Calculated properties

| formula | space group | case | functional | γ$_{surf}$ [J/m²] |
|---|---|---|---|---|
| Y2Ti3O7S2 | Amm2 | (100) surface | r2SCAN | 1.09 |